Computed values

Calculations on AgCu2PSe4 [I-42m, No. 121] with DFT (r2SCAN) yield a specific heat at constant volume at 298 K of 0.323 J/g·K.
Calculations on Ge on P's site in CaP [P-62m] (site 4h at 1/3 2/3 0.2, in the growth that favours it most) with r2SCAN with HSE06 band edges yield an energy of formation for net charge +2 with the electron chemical potential at the VBM of 1.47 eV, an energy of formation for net charge +1 with the electron chemical potential at the VBM of 0.96 eV, an energy of formation for net charge 0 with the electron chemical potential at the VBM of 1.11 eV and an energy of formation for net charge -1 with the electron chemical potential at the VBM of 1.64 eV.